compound, method, first trap energy level (ET − EV) [eV], depth of the last level below the conduction band edge [eV]
"S–Ga in 1.9 µm of silicon, doped to 2e14 cm⁻³", "VASP (PBE, one k-point)", 0.685, 0.469